DFT results

- NiRh2Ir (I4/mmm): r2SCAN average Bader charge of Ni 0.28 e, average Bader charge of Rh -0.02 e, average Bader charge of Ir -0.24 e